Computed values

[EAM (force field)] TiMo (Cmmm, No. 65) (remark: doubtful: it relaxed to a cell whose proportions differ from the given one's by over 8%): unit cell volume (4 atoms) = 66.07 Å³, volume per atom = 16.52 Å³
[r2SCAN meta-GGA] GaSi3 (R-3m, No. 166): unit cell volume (hexagonal axes, Z = 6) = 504.0 Å³
[vdW-DF-cx] hübnerite (MnWO4): unit cell volume = 134.5 Å³, number of formula units Z = 2
[r2SCAN meta-GGA] Cs4F3Br (Pmmm, No. 47): unit cell volume = 266.4 Å³, number of formula units Z = 1, volume per atom = 33.29 Å³